Computed values

half-Heusler HfPtGe was studied in r2SCAN shifted to the HSE06 gap, where its α_direct at λ = 589 nm equals 3.8 per μm and its limiting efficiency of a 0.5-micrometre-thick solar cell based on the direct absorption spectrum equals 15.8 %.
Within r2SCAN+rVV10 shifted to the HSE06 gap, cubic francium palladium bromide Fr2PdBr6 (Fm-3m) is found to have an α_direct at λ = 589 nm of 0.71 per μm and a limiting efficiency of a 0.5-micrometre-thick solar cell based on the direct absorption spectrum of 14.8 %.
Within r2SCAN shifted to the HSE06 gap + spin-orbit coupling, cubic AuAsF6 (Ia-3) is found to have an α_direct at λ = 589 nm of 0.066 per μm and a limiting efficiency of a 0.5-micrometre-thick solar cell based on the direct absorption spectrum of 11.3 %.
Within r2SCAN+U+rVV10 shifted to the HSE06 gap, Cs2AgVBr6 (Fm-3m) is found to have an α_direct at λ = 589 nm of 0.00 per μm and a limiting efficiency of a 0.5-micrometre-thick solar cell based on the direct absorption spectrum of 10.5 %.